First-principles data

crystal & space group & method & result \\
\hline
Cu$_{2}$GaMn & F$\bar{4}$3m & DFT-LDA & unit cell volume 191.2 Å³; number of atoms in the cell 16 \\
Mg$_{2}$Te$_{3}$Zn & Cmc2$_{1}$ & HSE06 hybrid DFT & unit cell volume (Z = 4) 771.8 Å³ \\
C$_{3}$HfTaV & C2/c & optB88-vdW & unit cell volume 264.0 Å³; number of formula units Z 4; volume per atom 11.00 Å³ \\
FeRu$_{4}$Zr$_{5}$ & P4/mmm & r2SCAN meta-GGA & unit cell volume (10 atoms) 171.1 Å³ \\
Al$_{2}$Se$_{2}$Te & Immm & DFT (PBEsol) & unit cell volume (Z = 2) 235.6 Å³ \\
Ge$_{6}$Ni & R$\bar{3}$m & r2SCAN meta-GGA & unit cell volume (hexagonal axes) 1278 Å³; number of formula units Z 9; volume per atom 20.28 Å³ \\
Au2Bi2O2SSe & P4mm & rVV10 & unit cell volume 154.9 Å³; number of atoms in the cell 8; volume per atom 19.36 Å³ \\
ClO$_{3}$SmTi & C2/m & r2SCAN meta-GGA & unit cell volume (Z = 4) 372.7 Å³ \\
Mg4Pd2Sn5 & P2/m & r2SCAN meta-GGA & unit cell volume (Z = 1) 236.6 Å³ \\
L10 NiFe & P4/mmm & r2SCAN meta-GGA & unit cell volume 22.26 Å³; number of atoms in the cell 2 \\
Ru$_{4}$ScTa$_{2}$V & P4/mmm & PET-OMat-S (machine-learned potential) & unit cell volume (Z = 1) 123.8 Å³ \\
Heusler CuRh$_{2}$Sn & Fm$\bar{3}$m & HSE06 hybrid DFT & unit cell volume (16 atoms) 232.0 Å³; volume per atom 14.50 Å³ \\
FPSi & R3m & r2SCAN+rVV10 & unit cell volume (hexagonal axes, 9 atoms) 171.1 Å³ \\
Ir$_{7}$Si & Fm$\bar{3}$m & r2SCAN meta-GGA & unit cell volume 447.7 Å³; number of atoms in the cell 32 \\
Cl$_{2}$Co & R$\bar{3}$m & DFT (PBE) & unit cell volume (hexagonal axes, Z = 3) 218.6 Å³; volume per atom 24.29 Å³ \\
Bi$_{2}$Fe$_{2}$O$_{9}$Sr$_{3}$ & Imm2 & r2SCAN meta-GGA & unit cell volume (32 atoms) 482.6 Å³; volume per atom 15.08 Å³ \\
S$_{5}$Sb$_{4}$Te & Pmc2$_{1}$ & r2SCAN+D4 & unit cell volume (20 atoms) 545.0 Å³; volume per atom 27.25 Å³ \\
AgCuLaY & P4mm & SCAN+rVV10 & unit cell volume (4 atoms) 93.85 Å³ \\
Au$_{2}$GeSe$_{3}$ & Cc & DFT (PBEsol) & unit cell volume 566.8 Å³; number of atoms in the cell 24; volume per atom 23.62 Å³ \\
Sn2CGe & P3m1 & PET-OMat-S (machine-learned potential) & unit cell volume 171.0 Å³; number of formula units Z 2; volume per atom 21.37 Å³ \\
Ge$_{3}$PdRu$_{5}$ & Amm2 & DFT (PBEsol) & unit cell volume 256.4 Å³; number of atoms in the cell 18 \\
IrSn & P2$_{1}$/c & PET-OMat-S (machine-learned potential) & unit cell volume (Z = 4) 144.6 Å³; volume per atom 18.08 Å³ \\
Ag$_{2}$In$_{2}$S$_{3}$Se & C2 & HSE06 hybrid DFT & unit cell volume (16 atoms) 409.4 Å³ \\
CdO & Fm-3m & MS2 & unit cell volume 105.1 Å³; number of formula units Z 4 \\